Conduction electrons in trigonal Sn₂TeS₆ (#162) was studied in HSE06 + spin-orbit coupling, where its maximum power factor divided by relaxation time at 300 K equals 20 ×10¹⁰ W/(m K² s), its maximum power factor divided by relaxation time at 600 K equals 53 ×10¹⁰ W/(m K² s) and its maximum power factor divided by relaxation time at 900 K equals 81 ×10¹⁰ W/(m K² s).

antimonselite (antimony selenide) was studied in vdW-DF3-opt2, where its longitudinal sound velocity equals 2.86 km s⁻¹, its transverse sound velocity equals 1.55 km s⁻¹ and its characteristic Debye temperature Θ equals 166 K. When it is measured, the Debye temperature is 240 K (80 K).

Within r²SCAN+rVV10, orthorhombic HgCdS₂ (#33) (calculated at 300 K) is found to have an intragranular κ_lat along the a axis (grain size 100 nm) of 0.56 W m⁻¹ K⁻¹, a lattice thermal conductivity along the b axis within a single 100 nm grain of 0.59 W m⁻¹ K⁻¹ and a κL along c in a single 100 nm grain of 0.65 W m⁻¹ K⁻¹.

Within the study of a defect in HSE06 (with r²SCAN's lattice and size correction), Mn_Zn in wurtzite zinc oxide (#186) is found to have a HSE06 donor ionization energy of 1.49 eV and a deepest defect level from the nearest band edge (HSE06) of 1.03 eV.

Within r²SCAN+U, orthorhombic LiCuFeO₄ (#74) is found to have a conduction-band effective mass along b of 1.8 m₀, an electron m* (∥ a) of 1.9 m₀ and a c-axis electron effective mass of 34 m₀.

CuCdCl4·4H2O (P-1) was studied in r²SCAN+rVV10 and HSE06, where its low-frequency dielectric constant equals 6.2.

the largely disordered La–amorphous ZrO₂ interface, interfacial oxygen 4.5 nm⁻² was studied in r²SCAN (remark: a learned potential made the glass), where its work function Φ of the detached electrode equals 2.756 eV.

Within HSE06, In3NAsSb (Cm) is found to have a calculated Eg of 0.00 eV.

Ca2CoAgN (P4/mmm) was studied in r²SCAN, where its average QTAIM atomic volume of Ca equals 13.5 Å^3, its average QTAIM atomic volume of Co equals 18.5 Å^3, its average QTAIM atomic volume of Ag equals 31.4 Å^3 and its average QTAIM atomic volume of N equals 14.1 Å^3.

cubic Rb₂SrMnF₆ (#225) was studied in r²SCAN+U, where its magnetic polarization J equals 0.33 T.

Rb3AuBi2 (C2/c) was studied in r²SCAN+rVV10, where its energy above hull (E_hull) equals 38 meV atom⁻¹, its cohesive energy equals 2.35 eV per atom, its calculated density equals 6.16 g/cm³ and its formation energy with SOC equals -0.432 eV per atom.

orthorhombic NdIrGe (#62) was studied in r²SCAN, where its shortest Ir–Ge distance equals 2.59 Å and its shortest Nd–Ir distance equals 2.98 Å.

orthorhombic KMnScTe₃ (#63) was studied in r²SCAN+rVV10 shifted to the HSE06 gap, where its index of refraction along a at a wavelength of 589 nm equals 3.76, its nb(589 nm) equals 2.90 and its refractive index nc at 589 nm equals 3.77.

Within r²SCAN+rVV10, monoclinic CaZrCl₆ (#12) is found to have an average net Bader charge per Ca atom of 1.61 e, an average net Bader charge per Zr atom of 2.47 e and an average net Bader charge per Cl atom of -0.68 e.

monoclinic Cd₂Zn₃SeSTe₃ (#8) was studied in Stillinger-Weber (force field), where its bulk modulus K equals 58 GPa.

Within r²SCAN, hexagonal molybdenum phosphide (ε_biax = +2% in the (11-20) plane) is found to have an electron-phonon resistivity at 300 K of 12.7 uOhm cm.

Hf_Sn in glassy Zn₂₀Sn₂₀O₆₀ was studied in HSE06 (remark: this method missed its lab check; a learned potential made the glass), where its σ[ε_vert(+1→0) − E_VBM] over sites equals 0.40 eV.

InGa2P2Sb (Imm2) was studied in HSE06, where its unit cell dimension a equals 4.092 Å, its lattice constant b equals 4.130 Å, its c-axis lattice parameter equals 17.57 Å, its calculated density equals 4.898 g/cm³, its average nearest-neighbor distance equals 2.473 Å and its shortest Ga nearest-neighbour distance equals 2.418 Å.

Within PET-OMat-S (machine-learned potential), Si_Co[0] in rhombohedral Co₃Al₃Si (#166) (pure-element reservoirs, 28-atom supercell) is found to have an E_f of 2.26 eV.

pyrochlore Y₂Pt₂O₇ (temperature: 300) was studied in HSE06, where its component of the lattice thermal conductivity tensor along c at 300 K (DFT-HSE06, BTE) equals 18.47 W m⁻¹ K⁻¹.

monoclinic InGaSe₃ (#12) was studied in r²SCAN+rVV10, where its average net Bader charge per In atom equals 1.18 e, its average net Bader charge per Ga atom equals 1.04 e and its average net Bader charge per Se atom equals -0.74 e.

Within r²SCAN, tetragonal Nb₂Pt₉Ga (#123) is found to have an optical dielectric constant (real part, 633 nm) of 14 and an imaginary dielectric function ε2(633 nm) of 32.

Within HSE06, the (11-20) surface of MnCu3Al6 (P3m1) (4.1 Å film) is found to have a calculated Eg of 0.00 eV.

tetragonal Li₂U₃O₇(PO₄)₂ (#141) was studied in r²SCAN, where its maximum phonon frequency equals 1117 cm^-1, its phonon band centre equals 417 cm^-1, its Debye temperature ΘD based on the mean phonon frequency ⟨ω⟩ equals 800 K, its maximum phonon gap equals 175 cm^-1, its phonon zero-point energy EZP equals 77.6 meV atom⁻¹ and its specific heat at constant volume at 298 K equals 0.379 kJ/(kg K).

TlFeC3O4N (P213) was studied in r²SCAN, where its energy above hull (E_hull) equals 450 meV atom⁻¹, its cohesive energy equals 5.13 eV per atom, its calculated density equals 3.58 g/cm³ and its formation energy with SOC equals -0.537 eV per atom.

Within optB88-vdW, Mn2CrSn (F-43m) (remark: doubtful) is found to have an enthalpy of formation of 0.27 eV per atom.

Within r²SCAN, tetragonal La₈Zn (#139) is found to have a (ρλ)_max (worst transport axis) of 18.5 ×10⁻¹⁶ Ω m².

Within r²SCAN, V12ZnAl3 (Pmmm) is found to have a V 3d orbital occupancy per atom of 4.0, a mean energy of the filled vanadium 3d states measured from the Fermi level of -1.42 eV, a Zn 3d orbital occupancy per atom of 9.9, a mean energy of the filled zinc 3d states measured from the Fermi level of -7.27 eV, an Al 3p orbital occupancy per atom of 2.6 and a mean energy of the filled aluminum 3p states measured from the Fermi level of -2.65 eV.

Sc2MnPtC (P4/mmm) was studied in r²SCAN, where its shortest Mn–C distance equals 1.92 Å, its shortest Sc–C distance equals 2.24 Å and its shortest Sc–Pt distance equals 2.95 Å.

Within r²SCAN, ZrCuSiAs-type LaMnAsO (P4/nmm) (at 300 K) is found to have a frequency below which phonons contribute 50% of κL of 63 cm^-1 and a frequency below which phonons contribute 90% of κL of 192 cm^-1.

In2GaAsS3 (P3m1) was studied in r²SCAN with independent particles and HSE06's gap, where absorption reaches 1 per μm (remark: 0.32 eV above the gap), where its photon energy at which the absorption coefficient reaches 1 μm⁻¹ equals 1.92 eV.

Within strained cells' levels (r²SCAN, without spin-orbit coupling), orthorhombic CsCuO (#62) (temperature: 600, bands: hse06, carriers: holes, doping: 19) is found to have a deformation potential E_def of the valence band of 2.2 eV.